DFT results

At the r²SCAN, harmonic level, Ba2 Cs1 O8 Tl1 V2 [P2_1] shows a r2SCAN ratio of the top to the bottom of the first phonon gap (1 if gapless) of 1.43, a DFT-r2SCAN zero point energy of 56.2 meV/atom and a vibrational entropy S_vib at 298 K (r2SCAN) of 410 J/(mol K). According to DFT-r2SCAN, Bi1 P4 Sc6 [Cmcm] has a ΔE_hull of 0.0 meV/atom, a cohesive energy of the solid of 5.08 eV/atom, a DOS at E_F of 0.35 per eV per atom, a γ_bare of 9.0 mJ/(mol K²), a calculated density of 4.38 g/cm³ and a ΔE_f with SOC of -1.435 eV/atom.